First-principles data

Task: estimate the DFT-r2SCAN result for Ag2Sb (C2/m).
Answer: permittivity at 633 nm (ε1) -8.2 and permittivity at 633 nm (ε2) 19

Task: estimate the DFT-r2SCAN result for Co2Pt (I4/mmm).
Answer: permittivity at 633 nm (ε1) -13 and permittivity at 633 nm (ε2) 25

Task: estimate the DFT-r2SCAN result for Y2Ni3ZnSi4 (P-4m2).
Answer: permittivity at 633 nm (ε1) 4.7 and permittivity at 633 nm (ε2) 13

Task: estimate the DFT-r2SCAN result for Ti2MnCo (P4/mmm).
Answer: permittivity at 633 nm (ε1) 18 and permittivity at 633 nm (ε2) 36

Task: estimate the r²SCAN+rVV10 result for Pt3AuBi8 (R-3).
Answer: permittivity at 633 nm (ε1) -3.1 and permittivity at 633 nm (ε2) 33

Task: estimate the DFT-r2SCAN result for W3MoAl (C2/m).
Answer: permittivity at 633 nm (ε1) 16 and permittivity at 633 nm (ε2) 33

Q: What does DFT-r2SCAN give for Hf2Al3Ge3 (P-4m2)?
A: The permittivity at 633 nm (ε1) is 4.5 and the permittivity at 633 nm (ε2) is 26.

Q: What does DFT-r2SCAN give for Sc3Cu4Si4 (Immm)?
A: The permittivity at 633 nm (ε1) is 0.24 and the permittivity at 633 nm (ε2) is 13.

Task: estimate the DFT-r2SCAN result for Sr2Pd3Ag (R-3m).
Answer: permittivity at 633 nm (ε1) -0.72 and permittivity at 633 nm (ε2) 19

Task: estimate the DFT-r2SCAN result for Fe2AlSi (P4/mmm).
Answer: permittivity at 633 nm (ε1) 8.5 and permittivity at 633 nm (ε2) 16

Q: What does DFT-r2SCAN give for ScRh4PdGa2 (P4/mmm)?
A: The permittivity at 633 nm (ε1) is 2.9 and the permittivity at 633 nm (ε2) is 24.

Q: What does DFT-r2SCAN give for CsCl-type LaTl (Pm-3m)?
A: The permittivity at 633 nm (ε1) is -8.2 and the permittivity at 633 nm (ε2) is 22.